r2SCAN predicts that SrAu2Ga2Sn (P-3m1) has a plasma frequency of 6.32 eV, a root-mean-square Fermi velocity of 9.63 ×10⁵ m/s, a resistivity–mean free path product (ρλ) of 12.5 ×10⁻¹⁶ Ω m², a minimum plasma energy ħω_p of 3.32 eV, a Drude plasma energy (maximum over directions) of 7.38 eV and a ρλ along the most favorable axis of 9.42 ×10⁻¹⁶ Ω m².
r2SCAN gives Ag3InAl (P21/c) a plasma frequency of 6.11 eV, a root-mean-square Fermi velocity of 9.33 ×10⁵ m/s, a resistivity–mean free path product (ρλ) of 13.4 ×10⁻¹⁶ Ω m², a minimum plasma energy ħω_p of 5.95 eV, a Drude plasma energy (maximum over directions) of 6.33 eV and a ρλ along the most favorable axis of 12.3 ×10⁻¹⁶ Ω m².
r2SCAN gives orthorhombic Ni₅Sb₂Sr (Immm, orthorhombic) a plasma frequency of 3.23 eV, a root-mean-square Fermi velocity of 2.79 ×10⁵ m/s, a resistivity–mean free path product (ρλ) of 14.7 ×10⁻¹⁶ Ω m², a minimum plasma energy ħω_p of 2.85 eV, a Drude plasma energy (maximum over directions) of 3.60 eV and a ρλ along the most favorable axis of 10.7 ×10⁻¹⁶ Ω m².
r2SCAN predicts that orthorhombic HfNiTi (Cmcm, orthorhombic) has a plasma frequency of 4.05 eV, a root-mean-square Fermi velocity of 3.78 ×10⁵ m/s, a resistivity–mean free path product (ρλ) of 12.0 ×10⁻¹⁶ Ω m², a minimum plasma energy ħω_p of 3.90 eV, a Drude plasma energy (maximum over directions) of 4.22 eV and a ρλ along the most favorable axis of 11.1 ×10⁻¹⁶ Ω m².
r2SCAN gives tetragonal FeZnZr₆ (I4/mmm, tetragonal) a plasma frequency of 2.89 eV, a root-mean-square Fermi velocity of 2.96 ×10⁵ m/s, a resistivity–mean free path product (ρλ) of 18.5 ×10⁻¹⁶ Ω m², a minimum plasma energy ħω_p of 2.09 eV, a Drude plasma energy (maximum over directions) of 3.21 eV and a ρλ along the most favorable axis of 14.8 ×10⁻¹⁶ Ω m².
r2SCAN gives orthorhombic FeMn₆Ru (Cmmm, orthorhombic) a plasma frequency of 2.75 eV, a root-mean-square Fermi velocity of 3.41 ×10⁵ m/s, a resistivity–mean free path product (ρλ) of 25.1 ×10⁻¹⁶ Ω m², a minimum plasma energy ħω_p of 2.20 eV, a Drude plasma energy (maximum over directions) of 3.33 eV and a ρλ along the most favorable axis of 18.0 ×10⁻¹⁶ Ω m².
r2SCAN predicts that tetragonal AuPtRhTi (I4̄m2, tetragonal) has a plasma frequency of 4.53 eV, a root-mean-square Fermi velocity of 4.88 ×10⁵ m/s, a resistivity–mean free path product (ρλ) of 13.3 ×10⁻¹⁶ Ω m², a minimum plasma energy ħω_p of 4.08 eV, a Drude plasma energy (maximum over directions) of 5.32 eV and a ρλ along the most favorable axis of 9.46 ×10⁻¹⁶ Ω m².
r2SCAN predicts that monoclinic Nb₁₀Ti (C2/m, monoclinic) has a plasma frequency of 5.38 eV, a root-mean-square Fermi velocity of 3.74 ×10⁵ m/s, a resistivity–mean free path product (ρλ) of 7.05 ×10⁻¹⁶ Ω m², a minimum plasma energy ħω_p of 5.28 eV, a Drude plasma energy (maximum over directions) of 5.51 eV and a ρλ along the most favorable axis of 6.85 ×10⁻¹⁶ Ω m².
r2SCAN predicts that hexagonal Co₂Gd₂I (P6̄m2, hexagonal) has a plasma frequency of 2.21 eV, a root-mean-square Fermi velocity of 2.20 ×10⁵ m/s, a resistivity–mean free path product (ρλ) of 29.8 ×10⁻¹⁶ Ω m², a minimum plasma energy ħω_p of 0.75 eV, a Drude plasma energy (maximum over directions) of 2.65 eV and a ρλ along the most favorable axis of 21.6 ×10⁻¹⁶ Ω m².
r2SCAN predicts that cubic GaMnNiZn (F4̄3m, cubic) has a plasma frequency of 6.37 eV, a root-mean-square Fermi velocity of 7.20 ×10⁵ m/s, a resistivity–mean free path product (ρλ) of 10.4 ×10⁻¹⁶ Ω m² and a degree of transport spin polarisation of 74 %.
r2SCAN gives La2MgPd4Zn3 (P-4m2) a plasma frequency of 4.35 eV, a root-mean-square Fermi velocity of 5.77 ×10⁵ m/s, a resistivity–mean free path product (ρλ) of 15.7 ×10⁻¹⁶ Ω m², a minimum plasma energy ħω_p of 4.27 eV, a Drude plasma energy (maximum over directions) of 4.39 eV and a ρλ along the most favorable axis of 15.0 ×10⁻¹⁶ Ω m².
r2SCAN gives tetragonal ordered MgGa₀.₅Al₄.₅ (P4/mmm, tetragonal) a plasma frequency of 9.16 eV, a root-mean-square Fermi velocity of 12.3 ×10⁵ m/s, a resistivity–mean free path product (ρλ) of 7.60 ×10⁻¹⁶ Ω m², a minimum plasma energy ħω_p of 8.39 eV, a Drude plasma energy (maximum over directions) of 9.52 eV and a ρλ along the most favorable axis of 7.09 ×10⁻¹⁶ Ω m².
r2SCAN predicts that tetragonal AgMg₈ (I4/mmm, tetragonal) has a plasma frequency of 7.22 eV, a root-mean-square Fermi velocity of 10.8 ×10⁵ m/s, a resistivity–mean free path product (ρλ) of 10.7 ×10⁻¹⁶ Ω m², a minimum plasma energy ħω_p of 6.96 eV, a Drude plasma energy (maximum over directions) of 7.72 eV and a ρλ along the most favorable axis of 9.52 ×10⁻¹⁶ Ω m².
r2SCAN+rVV10 gives orthorhombic GeIn₄S₃ (Pmmn, orthorhombic) a plasma frequency of 3.64 eV, a root-mean-square Fermi velocity of 8.11 ×10⁵ m/s, a resistivity–mean free path product (ρλ) of 31.2 ×10⁻¹⁶ Ω m², a minimum plasma energy ħω_p of 2.43 eV, a Drude plasma energy (maximum over directions) of 5.05 eV and a ρλ along the most favorable axis of 16.6 ×10⁻¹⁶ Ω m².
r2SCAN+rVV10 gives orthorhombic CaRhSr₂ (Cmcm, orthorhombic) a plasma frequency of 2.85 eV, a root-mean-square Fermi velocity of 4.13 ×10⁵ m/s, a resistivity–mean free path product (ρλ) of 26.3 ×10⁻¹⁶ Ω m², a minimum plasma energy ħω_p of 2.58 eV, a Drude plasma energy (maximum over directions) of 3.31 eV and a ρλ along the most favorable axis of 19.6 ×10⁻¹⁶ Ω m².
r2SCAN gives orthorhombic Sc₅Sn₆Zr₅ (Amm2, orthorhombic) a plasma frequency of 1.64 eV, a root-mean-square Fermi velocity of 2.37 ×10⁵ m/s, a resistivity–mean free path product (ρλ) of 45.0 ×10⁻¹⁶ Ω m², a minimum plasma energy ħω_p of 1.59 eV, a Drude plasma energy (maximum over directions) of 1.68 eV and a ρλ along the most favorable axis of 39.5 ×10⁻¹⁶ Ω m².